Computed values

r²SCAN run on ZrTi2Rh3 (P4/mmm) finished: plasma frequency = 3.52 eV, rms Fermi velocity = 3.32 ×10⁵ m/s, resistivity times mean free path = 14.5 ×10⁻¹⁶ Ω m², lowest plasma frequency = 2.28 eV, highest plasma frequency = 3.99 eV, resistivity times mean free path along best axis = 11.8 ×10⁻¹⁶ Ω m²
r²SCAN run on InGa5P3Sb3 (#156) finished: lattice constant a = 4.127 Å, lattice constant c = 20.63 Å, density = 5.030 g/cm³, mean distance to the nearest neighbour = 2.492 Å, shortest distance from Ga to its first shell of neighbours = 2.371 Å, longest distance from Ga to its first shell of neighbours = 2.662 Å
r²SCAN run on PdAu2 (#166), (10-11) surface plane, 13.5 Å film finished: theoretical band gap = 0.00 eV
r²SCAN run on HfTaFe (I4mm) finished: volume = 16.6 Å³ per atom
GGA-PBEsol run on Na2HfWO6 (R-3) finished: mean electronic relative permittivity = 5.261, long-wavelength refractive index (mean over directions) = 2.294, birefringence (extraordinary less ordinary index) = 0.024
GGA-PBEsol run on Sr2GeO4 (#11) finished: lowest optical phonon at the zone centre (negative if imaginary) = -39.78 cm⁻¹, mean electronic relative permittivity = 3.333, long-wavelength refractive index (mean over directions) = 1.826
r²SCAN+rVV10 run on Sr2AgAuAs2 (#187) finished: electrons per atom (filled shells, As 4p) = 4.5, band centre from the Fermi level (filled shells, As 4p) = -3.08 eV
r²SCAN run on HoCu4Ag (F-43m) finished: electron phonon coupling lambda = 0.32, three lowest branches share of lambda = 22 %, superconducting temperature without 4f moments = 0.00 K, superconducting temperature anisotropic without 4f moments = 0.00 K, Sommerfeld coefficient with phonon enhancement = 11 mJ/(K² mol of formula units), states of both spins at Fermi level = 0.59 per eV per atom
HISS run on VCoGe2 (#129), -1% biaxial strain in the (001) plane finished: density of states within about 0.2 eV of the Fermi level = 0.276 states/eV per atom
r²SCAN+D3(BJ)-ATM run on rocksalt SrO (#225), +1.6% biaxial strain in the (001) plane finished: lowest optical phonon at the zone centre (negative if imaginary) = 185.0 cm⁻¹, mean electronic relative permittivity = 3.510, long-wavelength refractive index (mean over directions) = 1.873, birefringence (extraordinary less ordinary index) = 0.004 [experiment: unstrained SrO (Fm-3m): refractive index = 1.87 (average index); unstrained SrO (rock salt, Fm-3m): electronic permittivity = 3.3]
r²SCAN run on Sr6Ir5O15 (#155), Mössbauer hyperfine parameters of 193Ir finished: mean isomer shift against Ir metal = -1.16 mm/s
r²SCAN run on YCo2B6 (#71) (remark: metallic, and in good metals electrons carry most of the heat) finished: bulk over shear modulus = 1.60, longitudinal sound speed = 8.78 km/s, transverse sound speed = 5.13 km/s, mean sound speed = 5.69 km/s, Debye temperature = 821 K, minimum lattice thermal conductivity = 2.5 W/(m K)